Simulation summary

crystal	symmetry	theory	remark	highest Γ-point phonon frequency [cm^-1]
CeZrPd2Sb2	P-3m1	PBEsol	not the ground state; without LO-TO splitting	187